[DFT (r2SCAN)] orthorhombic RuSeS [Fdd2]: ΔE_hull = 64 meV atom⁻¹, energy of cohesion = 4.48 eV/atom, ρ = 6.94 g/cc
[r2SCAN+rVV10] tetragonal SrAu2Br8 [I422]: ΔE_hull = 17 meV atom⁻¹, energy of cohesion = 2.72 eV/atom, ρ = 5.45 g/cc, formation energy E_f calculated with spin–orbit coupling (SOC) = -0.770 eV/atom
[r2SCAN+U+rVV10] K2TlCuBr5 [Cmc21]: ΔE_hull = 38 meV atom⁻¹, ρ = 4.58 g/cc, formation energy E_f calculated with spin–orbit coupling (SOC) = -1.192 eV/atom
[r2SCAN+U+rVV10] triclinic Cr2XeF10 [P-1]: ΔE_hull = 3 meV atom⁻¹, ρ = 3.75 g/cc, formation energy E_f calculated with spin–orbit coupling (SOC) = -2.163 eV/atom
[r2SCAN+rVV10] monoclinic C12H10Br6CuN2O2 [P21/c]: ΔE_hull = 296 meV atom⁻¹, energy of cohesion = 4.50 eV/atom, ρ = 2.70 g/cc
[r2SCAN+U+rVV10] monoclinic MnH2P3O10·2H2O [P2/c]: ΔE_hull = 20 meV atom⁻¹, ρ = 2.50 g/cc
[r2SCAN+U+rVV10] monoclinic ScInCrCl6 [C2]: ΔE_hull = 24 meV atom⁻¹, ρ = 2.84 g/cc
[DFT (r2SCAN)] triclinic Li2HP3O9 [P1]: ΔE_hull = 5 meV atom⁻¹, energy of cohesion = 5.01 eV/atom, ρ = 2.71 g/cc
[DFT (r2SCAN)] cubic Cs2RbInF6 [Fm-3m]: ΔE_hull = 0.0 meV atom⁻¹, energy of cohesion = 3.97 eV/atom, ρ = 4.55 g/cc
[r2SCAN+U] triclinic CuNi2Mn3(PO4)6 [P1]: ΔE_hull = 57 meV atom⁻¹, ρ = 3.71 g/cc
[r2SCAN+rVV10] CsBiCdTe3 [Cmcm]: ΔE_hull = 0.0 meV atom⁻¹, energy of cohesion = 2.72 eV/atom, ρ = 6.16 g/cc, formation energy E_f calculated with spin–orbit coupling (SOC) = -0.644 eV/atom
[r2SCAN+rVV10] cubic Cs2KLuI6 [Fm-3m]: ΔE_hull = 39 meV atom⁻¹, energy of cohesion = 3.25 eV/atom, ρ = 4.31 g/cc, formation energy E_f calculated with spin–orbit coupling (SOC) = -1.650 eV/atom